Cs2Al2As2O7 (P-3m1, trigonal) by a calculation of effective masses (r2SCAN on HSE06's structure, without spin-orbit coupling) -> direction-averaged hole mass 8.49 m₀, electron density-of-states effective mass 1.75 m₀, lightest principal electron mass 0.86 m₀, m*e along the heaviest axis 1.36 m₀, energy of the next band above the CBM at the same k-point, relative to the CBM 1.15 eV, hole density-of-states effective mass 17.89 m₀
CaGeSe2 (Pm, monoclinic) by r2SCAN+rVV10, averaged at 300 K -> direction-averaged hole mass 0.36 m₀